Mg2Ni6C in P4/mmm | DFT-r2SCAN | Ni 3d PDOS per atom integrated over occupied states 8.9 | centroid of the occupied Ni 3d PDOS (E$_{F}$ = 0) -1.95 eV | C 2p PDOS per atom integrated over occupied states 3.6 | centroid of the occupied C 2p PDOS (E$_{F}$ = 0) -6.00 eV
Mn$_{4}$ZnAgSe$_{8}$(211) slab in F-43m | DFT-r2SCAN | surface energy σ 0.50 J/m2